At the DFT-r2SCAN level, Ga₃AlP₄ (gallium aluminum phosphide) (space group #215) (at T = 600 K) shows a median free path of the heat carriers of 350 nm, a κ-weighted median phonon speed of 3.4 km s⁻¹ and a median phonon lifetime (heat-carrying modes) of 100 ps.

According to r2SCAN+U+rVV10 shifted to the HSE06 gap, LiVI₄ (lithium vanadium iodide) (space group #2) has a theoretical excess of the optical onset over the energy gap of 0.29 eV, a photon energy hν at the 10 per micron onset of direct absorption of 1.78 eV, a direct absorption coefficient at 589 nm of 8.1 per μm and an ideal solar cell efficiency for a 0.5 μm thick absorber with direct absorption only of 23.3 %.

At the DFT-HSE06 level, silicon replacing gallium in zincblende GaSb (space group #216) (remark: further charges may be stable) shows a (0/+) donor level above the valence band of 0.87 eV and a (0/+) donor level below the conduction band of 0.00 eV.

At the DFT-r2SCAN level, the (100) facet of NdB₄ (neodymium boride) (space group #127) (top layer NdB, then B) shows a direction-averaged surface stress (tensile positive) of 1.6 N/m.